Calculations on W<sub>4</sub>Sb<sub>2</sub>Se<sub>8</sub>S<sub>3</sub> (space group R3, rhombohedral) with HSE yield a calculated least direct gap of 1.97 eV and a calculated band gap with spin-orbit coupling of 1.55 eV.

Calculations on Ca<sub>2</sub>Cu(PO<sub>4</sub>)<sub>2</sub> (space group P-1, triclinic) with HSE yield a calculated least direct gap of 4.78 eV.

With HSE, we obtain for MgPt<sub>3</sub>O<sub>6</sub> (space group Cmmm, orthorhombic) a calculated least direct gap of 1.37 eV, a calculated band gap with spin-orbit coupling of 1.23 eV and a calculated least direct gap with spin-orbit coupling of 1.26 eV.

With HSE, we obtain for Sr<sub>4</sub>As<sub>2</sub>O (space group I4/mmm, tetragonal) a calculated least direct gap of 1.90 eV and a calculated band gap with spin-orbit coupling of 1.75 eV.

With HSE, we obtain for Y<sub>2</sub>Zr<sub>3</sub>O<sub>9</sub> (space group P-1, triclinic) a calculated least direct gap of 5.34 eV and a calculated band gap with spin-orbit coupling of 5.31 eV.

With HSE, we obtain for Ba(VO)<sub>2</sub>(AsO<sub>4</sub>)<sub>2</sub> (space group Cc, monoclinic) a calculated least direct gap of 3.84 eV.

Calculations on AgS<sub>2</sub>O<sub>6</sub>F<sub>2</sub> (space group P2<sub>1</sub>/c, monoclinic) with r²SCAN yield a calculated least direct gap of 0.95 eV.

With HSE, we obtain for KBePaS<sub>4</sub> (space group P2<sub>1</sub>/m, monoclinic) a calculated least direct gap of 1.91 eV, a calculated band gap with spin-orbit coupling of 1.73 eV and a calculated least direct gap with spin-orbit coupling of 1.73 eV.